Q: What does r2SCAN give for LiMgPtO<sub>4</sub> in Imma?
A: The total magnetic moment per formula unit is 0.98 μB.

Task: estimate the r2SCAN result for Ca3Ni4As4 in Immm.
Answer: total magnetic moment per formula unit 0.00 μB

Q: What does r2SCAN give for CeScS<sub>3</sub> in Cmcm?
A: The total magnetic moment per formula unit is 1.0 μB.

Q: What does r2SCAN give for CsEuW<sub>2</sub>O<sub>8</sub> in C2/c?
A: The total magnetic moment per formula unit is 0.00 μB.

Q: What does r2SCAN+rVV10 give for Sr<sub>2</sub>Si<sub>5</sub>N<sub>8</sub> in Pnma?
A: The total magnetic moment per formula unit is 0.00 μB.

Q: What does r2SCAN give for HfMnAs in Pnma?
A: The total magnetic moment per formula unit is 0.00 μB.

Task: estimate the r2SCAN result for YCo4B4 in P42/n (remark: the magnetic order is undecided).
Answer: total magnetic moment per formula unit 0.00 μB

Q: What does r2SCAN give for orthorhombic barium disilicide?
A: The total magnetic moment per formula unit is 0.00 μB.

Task: estimate the PBEsol result for MnIrCoAl in P4/nmm (remark: another spin order may be lower).
Answer: total magnetic moment per formula unit 4.18 μB

Task: estimate the r2SCAN result for La<sub>4</sub>AlSi in R3m.
Answer: total magnetic moment per formula unit 0.00 μB

Task: estimate the r2SCAN result for Sc4Pt2GeAs in Pm.
Answer: total magnetic moment per formula unit 0.00 μB

Q: What does r2SCAN give for AuPaO<sub>4</sub> in I4/mcm?
A: The total magnetic moment per formula unit is 0.00 μB.

Task: estimate the r2SCAN+U result for Na<sub>2</sub>Mn<sub>2</sub>As<sub>2</sub>O<sub>7</sub>(AsO<sub>4</sub>) in P1.
Answer: total magnetic moment per formula unit 0.00 μB

Q: What does PBEsol+SOC give for CoNi<sub>2</sub>Sn in P4/mmm (remark: another spin order may be lower)?
A: The total magnetic moment per formula unit is 1.10 μB.

Q: What does r2SCAN give for Sr15AcBiCr15O64 in P1?
A: The total magnetic moment per formula unit is 0.00 μB.

Q: What does r2SCAN give for Ti<sub>5</sub>Ta<sub>2</sub>Ir<sub>2</sub>C<sub>6</sub> in R-3m?
A: The total magnetic moment per formula unit is 0.00 μB.

Q: What does BEEF-vdW give for Co5Ni in P-62m?
A: The total magnetic moment per formula unit is 8.70 μB.

Q: What does r2SCAN give for NiTi<sub>6</sub>N<sub>7</sub> in P2<sub>1</sub>/m (remark: the magnetic order is undecided)?
A: The total magnetic moment per formula unit is 0.78 μB.

Q: What does PBEsol give for Pd2CuGa in I4/mmm?
A: The total magnetic moment per formula unit is 0.00 μB.

Task: estimate the r2SCAN+rVV10 result for CaY<sub>14</sub>HfON<sub>15</sub> in P4/mmm.
Answer: total magnetic moment per formula unit 0.00 μB

Q: What does r2SCAN give for CsCrSb2S7 in C2 (remark: another spin order may be lower)?
A: The total magnetic moment per formula unit is 3.00 μB.

Task: estimate the PBE result for YBiBr6 in Fdd2.
Answer: total magnetic moment per formula unit 0.00 μB

Task: estimate the r2SCAN result for K2OsF6 in P-3m1 (remark: the magnetic order is undecided).
Answer: total magnetic moment per formula unit 0.00 μB

Q: What does r2SCAN give for Fe<sub>5</sub>Ni<sub>7</sub> in P4/mmm?
A: The total magnetic moment per formula unit is 19.38 μB.